DFT results

crystal & symmetry & functional & result \\
\hline
IrNi2Cu2 & R-3m & PET-OMat-S (machine-learned potential) & unit cell volume (hexagonal axes) 182.7 Å³; number of formula units Z 3 \\
Mn$_{2}$Au$_{2}$O$_{5}$ & C2 & r2SCAN+U & unit cell volume (Z = 4) 445.3 Å³ \\
Y2Ga2AlInN6 & P1 & MACE-MPA-0+D3(BJ) (machine-learned potential) & unit cell volume 164.1 Å³; number of formula units Z 1; volume per atom 13.68 Å³ \\
MgSiAs2 & Pna21 & SevenNet-l3i5 (machine-learned potential) & unit cell volume (16 atoms) 387.7 Å³ \\
CaCl$_{2}$ & Fm$\bar{3}$m & PBEsol & unit cell volume 291.3 Å³; number of formula units Z 4 \\
Li$_{6}$Zr$_{4}$S$_{11}$ & C2/m & r2SCAN & unit cell volume (42 atoms) 787.5 Å³ \\
TiNb2Mo & F-43m & HSE06 & unit cell volume (Z = 4) 267.9 Å³ \\
CsEu2Br4Cl & I4/mcm & r2SCAN+rVV10 & unit cell volume (Z = 4) 1024 Å³; volume per atom 32.00 Å³ \\